DFT results

PdNiGeSi (#31) by MACE-MPA-0 (machine-learned potential) -> unit-cell volume (Z = 2) 114.2 Å³
MnFeP2 (#31) by DFT (r2SCAN) -> unit-cell volume (8 atoms) 97.04 Å³, volume per atom 12.13 Å³
NbO2I (#40) by vdW-DF-cx -> unit-cell volume 305.9 Å³, number of atoms in the cell 16
Rb6OTe2 (#164) by r2SCAN+rVV10 -> unit-cell volume (9 atoms) 325.1 Å³
GaAl3P4 (#8) by PET-MAD-S 1.6 (machine-learned potential) -> unit-cell volume 327.3 Å³, number of formula units Z 2
B3P2Sb (P-4m2) by DFT-PBEsol -> unit-cell volume 161.6 Å³, number of atoms in the cell 12
Ba2CaF6 (#71) by DFT-PBEsol -> unit-cell volume (Z = 2) 309.2 Å³
Ta2NbWCu2 (#65) by hybrid DFT (HSE06) -> unit-cell volume (12 atoms) 188.6 Å³, volume per atom 15.72 Å³
orthorhombic GdCrO3 by r2SCAN+U -> unit-cell volume (Z = 4) 223.8 Å³
Ag2TlInS4 (#82) by M06-SX -> unit-cell volume (Z = 2) 402.7 Å³, volume per atom 25.17 Å³
pyrochlore Dy2Ru2O7 by DFT (r2SCAN) -> unit-cell volume 1043 Å³, number of formula units Z 8, volume per atom 11.85 Å³
ZnBeTe2 (I-42d) by DFT (r2SCAN) -> unit-cell volume 407.4 Å³, number of atoms in the cell 16
P4S3I2 (#122) by r2SCAN+rVV10 -> unit-cell volume 2059 Å³, number of atoms in the cell 72
MnF2 (#227) by DFT (r2SCAN) -> unit-cell volume 784.3 Å³, number of atoms in the cell 48, volume per atom 16.34 Å³
SnC5Si2 (#156) by PET-OMat-S (machine-learned potential) -> unit-cell volume 88.02 Å³, number of atoms in the cell 8
YNiAs (#187) by DFT (r2SCAN) -> unit-cell volume (3 atoms) 54.72 Å³
CrB-type YSi (Cmcm) by DFT-PBEsol -> unit-cell volume 168.5 Å³, number of atoms in the cell 8, volume per atom 21.06 Å³
MnGaGe (P4/nmm) by AM05 -> unit-cell volume (6 atoms) 86.36 Å³
rutile-type VF2 by r2SCAN+U+rVV10 -> unit-cell volume (6 atoms) 74.22 Å³
LaAl3 (Pmmn) by DFT (r2SCAN) -> unit-cell volume (8 atoms) 177.6 Å³
KLuTi2O6 (Amm2) by DFT-PBE -> unit-cell volume 243.2 Å³, number of formula units Z 2
Ca4Zr3TiO12 (I4mm) by r2SCAN+rVV10 -> unit-cell volume 541.2 Å³, number of formula units Z 2
tetragonal SrC2 by DFT-PBE -> unit-cell volume (Z = 2) 116.0 Å³
VTiSi (#129) by DFT-PBEsol -> unit-cell volume 83.89 Å³, number of atoms in the cell 6
RbTl3O5 (#62) by r2SCANh -> unit-cell volume (Z = 4) 600.5 Å³, volume per atom 16.68 Å³
In2AlGa2P4As (#8) by PET-OMat-S (machine-learned potential) -> unit-cell volume 469.2 Å³, number of formula units Z 2, volume per atom 23.46 Å³
Hg2Zn3Se5 (P21) by r2SCAN+rVV10 -> unit-cell volume 496.0 Å³, number of atoms in the cell 20
stannite-type Cu2CoSnS4 by SevenNet-0 (machine-learned potential) -> unit-cell volume (Z = 2) 314.4 Å³
Ta3AuN (Cmcm) by DFT (r2SCAN) -> unit-cell volume (Z = 4) 300.8 Å³
Ag3Ge5P6 (#217) by DFT (r2SCAN) -> unit-cell volume (56 atoms) 1112 Å³
cubic Li2S by DFT-PBEsol -> unit-cell volume (12 atoms) 184.7 Å³
ordered Ga0.5In0.5P0.5As0.5 (#17) by DFT-PBEsol -> unit-cell volume 191.6 Å³, number of atoms in the cell 8